First-principles data

Within r2SCAN meta-GGA, NdTi₅Sb (P2₁/m) is found to have a conventional cell volume (Z = 12) of 1813 Å³ and a volume per atom of 21.58 Å³.

Within DFT-LDA, Sn₂ScTaO₆ (P4/mmm) is found to have a unit cell volume (Z = 1) of 128.6 Å³ and a volume per atom of 12.86 Å³.

BaNaP₆ (Cm) was studied in MACE-MPA-0 (machine-learned potential), where its unit-cell volume equals 378.1 Å³, its number of formula units Z equals 2 and its volume per atom equals 23.63 Å³.

CsCl-type rhodium aluminide was studied in DFT (PBE), where its unit cell volume equals 27.12 Å³ and its number of formula units Z equals 1.

NiIrO₄ (P4̄2₁m) was studied in r2SCAN+U, where its conventional cell volume equals 121.4 Å³, its number of atoms in the cell equals 12 and its volume per atom equals 10.12 Å³.

Within PBE+D3(BJ), SbOF (antimony(III) oxide fluoride) (P2₁/c) is found to have a cell volume V (Z = 4) of 187.8 Å³ and a volume per atom of 15.65 Å³.

Cs₂LaLuS₄ (P3̄m1) was studied in r2SCAN+rVV10, where its conventional cell volume equals 237.8 Å³ and its number of atoms in the cell equals 8.

Within r2SCAN meta-GGA, TaFe₄Co (F4̄3m) is found to have a cell volume (Z = 4) of 300.2 Å³.

CsInF₃ (Fm3̄m) was studied in r2SCAN meta-GGA, where its conventional cell volume (40 atoms) equals 828.4 Å³.

Within r2SCAN meta-GGA, Fe₃N₃H₂ (Cm) is found to have a unit cell volume (Z = 2) of 162.1 Å³ and a volume per atom of 10.13 Å³.

Within r2SCAN meta-GGA, Nb₆V₇ (R3̄m) is found to have a volume of the conventional unit cell (hexagonal axes) of 613.1 Å³ and a number of atoms in the cell of 39.

hcp Hf (P63/mmc) was studied in DFT (PBEsol), where its unit-cell volume equals 43.28 Å³ and its number of atoms in the cell equals 2.